CdNiO₄ (#74), pressure: 6 GPa | PBEsol | longest distance from Ni to its first shell of neighbours 1.875 Å | change in volume -14.40 %